{"compound": "LiPt₂Al₄ intermetallic", "space_group": "R3̄m", "system": "wavelength: 800, thickness: 10", "method": "PBEsol, from the optical spectrum", "plasma energy of the free electrons [eV]": 7.44}
{"compound": "Pd4Cu2S", "space_group": "P4/mmm", "method": "r2SCAN, from the optical spectrum", "plasma energy of the free electrons [eV]": 3.84}